Calculated properties

compound, space group, theory, unit cell volume (hexagonal axes) [Å³], number of formula units Z
La2SnN, R-3m, r²SCAN+D3(BJ), 299.4, 3